Task: estimate the r2SCAN result for Cu2TiS3 (Cmc21, #36).
Answer: per-atom electron population of the occupied Cu(3d) states 9.7, mean energy of the filled copper 3d states measured from the valence band edge -2.16 eV, per-atom electron population of the occupied Ti(3d) states 2.7, mean energy of the filled titanium 3d states measured from the valence band edge -2.96 eV, per-atom electron population of the occupied S(3p) states 4.8 and mean energy of the filled sulfur 3p states measured from the valence band edge -4.04 eV

Task: estimate the r2SCAN result for HfNiCuSi2 (I-4m2, #119).
Answer: per-atom electron population of the occupied Hf(5d) states 3.3, barycentre of the filled part of the Hf 5d band referenced to the Fermi energy -3.03 eV, per-atom electron population of the occupied Ni(3d) states 8.9, barycentre of the filled part of the Ni 3d band referenced to the Fermi energy -2.52 eV, per-atom electron population of the occupied Cu(3d) states 9.7 and barycentre of the filled part of the Cu 3d band referenced to the Fermi energy -4.33 eV

Q: What does r2SCAN+rVV10 give for ZnTi2Sn2O7 (C2/c, #15)?
A: The per-atom electron population of the occupied Sn(5p) states is 1.1, the mean energy of the filled tin 5p states measured from the valence band edge is -2.67 eV, the per-atom electron population of the occupied O(2p) states is 5.0 and the mean energy of the filled oxygen 2p states measured from the valence band edge is -2.93 eV.

Task: estimate the r2SCAN result for LaRhAl (Pnma).
Answer: per-atom electron population of the occupied Al(3p) states 1.9 and barycentre of the filled part of the Al 3p band referenced to the Fermi energy -2.41 eV